DFT results

We ran DFT (r2SCAN) on La3Ge5 (Fdd2) and found that its E_above_hull is 0.0 meV/atom, its cohesive energy of the solid is 4.75 eV/atom, its DOS(EF) is 0.50 per eV per atom, its unenhanced Sommerfeld coefficient γ is 9.36 mJ/(mol K²) and its calculated density is 6.45 g cm⁻³. When Cr4NiGa3 (No. 115) (double counting: fixed, bands: pbesol, kelvin: 600) is calculated with PBEsol+DMFT at 600 K with a fixed double counting, the proportion of states on the magnetic ions at the poorer edge of the DMFT band gap, defined as 0 if the gap is absent or set by a broad band is 0.00 % and the electronic heat capacity coefficient by DMFT is 72 mJ/(mol K²). We ran DFT (r2SCAN) on YNiB4 (No. 139) and found that its E_above_hull is 0.0 meV/atom, its cohesive energy of the solid is 6.22 eV/atom, its DOS(EF) is 0.28 per eV per atom, its unenhanced Sommerfeld coefficient γ is 4.02 mJ/(mol K²) and its calculated density is 5.28 g cm⁻³. We ran DFT (r2SCAN) on Sc8Zr4In (No. 12) and found that its E_above_hull is 90 meV/atom, its cohesive energy of the solid is 4.45 eV/atom, its DOS(EF) is 1.14 per eV per atom, its unenhanced Sommerfeld coefficient γ is 35.1 mJ/(mol K²) and its calculated density is 4.50 g cm⁻³. When ordered Ta2W0.5Mo0.5 (No. 123) is calculated with PBEsol+DMFT, the Sommerfeld coefficient γ is 6.999 mJ/(mol K²). We ran DFT (r2SCAN) on W2CoB2 (Immm) and found that its vibrational contribution to the entropy at 50 K is 4.5 J/(mol K), its vibrational contribution to the entropy at 100 K is 23.5 J/(mol K), its vibrational contribution to the entropy at 200 K is 66.0 J/(mol K), its vibrational contribution to the entropy at 298 K is 101.0 J/(mol K), its vibrational contribution to the entropy at 600 K is 176.5 J/(mol K) and its vibrational contribution to the entropy at 1000 K is 237.5 J/(mol K). We ran DFT (r2SCAN) on Nb5Ga2Ge (No. 140) and found that its E_above_hull is 32 meV/atom, its cohesive energy of the solid is 5.66 eV/atom, its DOS(EF) is 0.72 per eV per atom, its unenhanced Sommerfeld coefficient γ is 13.60 mJ/(mol K²) and its calculated density is 8.37 g cm⁻³. We ran DFT (r2SCAN) on YFe4As2 (No. 136) and found that its E_above_hull is 106 meV/atom, its cohesive energy of the solid is 4.52 eV/atom, its DOS(EF) is 0.43 per eV per atom, its unenhanced Sommerfeld coefficient γ is 7.14 mJ/(mol K²) and its calculated density is 7.20 g cm⁻³. We ran PBEsol+DMFT on Co3Ni4 (No. 146) and found that its Sommerfeld coefficient γ is 128.87 mJ/(mol K²). We ran DFT (r2SCAN) on Ca8Ir2In (No. 5) and found that its E_above_hull is 62 meV/atom, its cohesive energy of the solid is 3.34 eV/atom, its DOS(EF) is 0.59 per eV per atom, its unenhanced Sommerfeld coefficient γ is 15.4 mJ/(mol K²), its calculated density is 3.93 g cm⁻³ and its E_form (SOC) is -0.290 eV/atom. We ran DFT (r2SCAN) on LiVO2(TeO3) (No. 19) and found that its constant-volume heat capacity at 50 K is 24.8 J/(mol K), its constant-volume heat capacity at 100 K is 64.0 J/(mol K), its constant-volume heat capacity at 200 K is 118.4 J/(mol K), its constant-volume heat capacity at 298 K is 148.0 J/(mol K), its constant-volume heat capacity at 600 K is 182.4 J/(mol K) and its constant-volume heat capacity at 1000 K is 192.8 J/(mol K). When Ba3RhIn2 (No. 15) is calculated with DFT (r2SCAN), the E_above_hull is 37 meV/atom, the cohesive energy of the solid is 3.17 eV/atom, the DOS(EF) is 0.63 per eV per atom, the unenhanced Sommerfeld coefficient γ is 8.94 mJ/(mol K²) and the calculated density is 5.39 g cm⁻³. We ran DFT (r2SCAN) on YPd4Zn2Al (R-3m) and found that its E_above_hull is 63 meV/atom, its cohesive energy of the solid is 4.12 eV/atom, its DOS(EF) is 0.39 per eV per atom, its unenhanced Sommerfeld coefficient γ is 7.28 mJ/(mol K²) and its calculated density is 8.75 g cm⁻³. When Sr9Ge3N2 (P-3m1) is calculated with DFT (r2SCAN), the E_above_hull is 33 meV/atom, the cohesive energy of the solid is 3.31 eV/atom, the DOS(EF) is 0.47 per eV per atom, the unenhanced Sommerfeld coefficient γ is 15.4 mJ/(mol K²) and the calculated density is 4.19 g cm⁻³. When Pd3CoPtNi7 (Pmm2) is calculated with PBEsol+DMFT, the Sommerfeld coefficient γ is 224.8 mJ/(mol K²). We ran DFT (r2SCAN) on SrMg3Ga2 (No. 12) and found that its E_above_hull is 16 meV/atom, its cohesive energy of the solid is 2.41 eV/atom, its DOS(EF) is 0.34 per eV per atom, its unenhanced Sommerfeld coefficient γ is 4.80 mJ/(mol K²) and its calculated density is 3.44 g cm⁻³. We ran DFT (r2SCAN) on AuSn with 1 of 10 Au atoms replaced by Pd and 2 of 10 Sn atoms by Pb and found that its volume change relative to the constituent elements is 1.51 %, its formation energy is -0.211 eV/atom and its E_hull (compound itself excluded from the hull) is -0.0049 eV/atom. We ran DFT (r2SCAN) on V4GeSiC2 (No. 187) and found that its E_above_hull is 32 meV/atom, its cohesive energy of the solid is 5.87 eV/atom, its DOS(EF) is 0.57 per eV per atom, its unenhanced Sommerfeld coefficient γ is 10.80 mJ/(mol K²) and its calculated density is 5.95 g cm⁻³. We ran r2SCAN+rVV10 on Si0.4Al0.31Hf0.29O0.74N0.74 glass (remark: a learned potential made the glass) and found that its phonon entropy at room temperature is 1.76 k_B per atom and its ZPE is 92.0 meV/atom. When Co2B (I4/mcm) at ambient pressure is measured, the Sommerfeld coefficient is 13.401 mJ/(mol K²). When dicobalt boride (Co2B) (No. 140) (pressure: 5 GPa) is calculated with PBEsol+DMFT, the Sommerfeld coefficient γ is 31.98 mJ/(mol K²). We ran DFT (r2SCAN) on YPd7Cu5 (No. 44) and found that its E_above_hull is 14 meV/atom, its cohesive energy of the solid is 4.36 eV/atom, its DOS(EF) is 0.27 per eV per atom, its unenhanced Sommerfeld coefficient γ is 8.3 mJ/(mol K²) and its calculated density is 10.1 g cm⁻³. We ran DFT (r2SCAN) on YPdCuGa2 (No. 119) and found that its E_above_hull is 52 meV/atom, its cohesive energy of the solid is 4.19 eV/atom, its DOS(EF) is 0.56 per eV per atom, its unenhanced Sommerfeld coefficient γ is 6.60 mJ/(mol K²) and its calculated density is 7.49 g cm⁻³. We ran a learned potential, harmonic, on a structure that the potential relaxed and DFT didn't on Y4Al2O (No. 139) and found that its upper edge divided by lower edge of the lowest-frequency gap in the phonon spectrum computed with a machine-learning force field (1 without a gap) is 1.57, its EZP (ML potential) is 34.9 meV/atom and its MLIP vibrational entropy S_vib at 298 K is 227.5 J/(mol K). We ran DFT (r2SCAN) on Hf2Co2Zn3 (No. 12) and found that its E_above_hull is 66 meV/atom, its cohesive energy of the solid is 4.01 eV/atom, its DOS(EF) is 0.50 per eV per atom, its unenhanced Sommerfeld coefficient γ is 8.26 mJ/(mol K²), its calculated density is 10.55 g cm⁻³ and its E_form (SOC) is -0.210 eV/atom. We ran DFT (r2SCAN) on Ta2Pt (No. 69) and found that its E_above_hull is 70 meV/atom, its cohesive energy of the solid is 7.66 eV/atom, its DOS(EF) is 0.87 per eV per atom, its unenhanced Sommerfeld coefficient γ is 6.18 mJ/(mol K²), its calculated density is 18.28 g cm⁻³ and its E_form (SOC) is -0.465 eV/atom. We ran DFT (r2SCAN) on Hf3C2O (C2/m) and found that its E_above_hull is 46 meV/atom, its cohesive energy of the solid is 7.86 eV/atom, its DOS(EF) is 0.24 per eV per atom, its unenhanced Sommerfeld coefficient γ is 3.36 mJ/(mol K²), its calculated density is 12.94 g cm⁻³ and its E_form (SOC) is -1.665 eV/atom. We ran DFT (r2SCAN) on Ca2IrAgC (P4/mmm) and found that its E_above_hull is 24 meV/atom, its cohesive energy of the solid is 4.70 eV/atom, its DOS(EF) is 0.32 per eV per atom, its unenhanced Sommerfeld coefficient γ is 3.75 mJ/(mol K²), its calculated density is 6.46 g cm⁻³ and its E_form (SOC) is -0.343 eV/atom. We ran r2SCAN+U on CuCr2PuO8 (No. 65) and found that its E_above_hull is 147 meV/atom, its DOS(EF) is 0.36 per eV per atom, its unenhanced Sommerfeld coefficient γ is 10.2 mJ/(mol K²), its calculated density is 6.87 g cm⁻³ and its electronic density of states N(EF) with SO coupling is 0.35 per eV per atom. We ran DFT (r2SCAN) on CeNpN3 (Pnma) and found that its E_above_hull is 7 meV/atom, its cohesive energy of the solid is 6.08 eV/atom, its DOS(EF) is 0.46 per eV per atom, its unenhanced Sommerfeld coefficient γ is 5.40 mJ/(mol K²), its calculated density is 9.56 g cm⁻³ and its E_form (SOC) is -1.586 eV/atom. We ran DFT-PBEsol on RuIrGa2 (No. 225) and found that its frequency of the lowest Γ-point optical mode (negative values denote imaginary frequencies) is 142.4 cm⁻¹, its mean linear expansion coefficient α at room temperature is 9.389 ×10⁻⁶ K⁻¹, its average Grüneisen parameter at room temperature is 2.316, its Cp at room temperature is 97.00 J/(mol K) and its entropy at 298.15 K is 132.20 J/(mol K). We ran DFT (r2SCAN) on Ti6SnSb (Pm-3) and found that its E_above_hull is 4 meV/atom, its cohesive energy of the solid is 4.63 eV/atom, its DOS(EF) is 1.01 per eV per atom, its unenhanced Sommerfeld coefficient γ is 19.12 mJ/(mol K²), its calculated density is 6.06 g cm⁻³ and its E_form (SOC) is -0.389 eV/atom. When OsRuSe4 (No. 14) is calculated with PET-OMAD-S (machine-learned potential), the mean linear expansion coefficient α at room temperature is 7.866 ×10⁻⁶ K⁻¹, the average Grüneisen parameter at room temperature is 1.631, the Cp at room temperature is 139.80 J/(mol K) and the entropy at 298.15 K is 169.62 J/(mol K).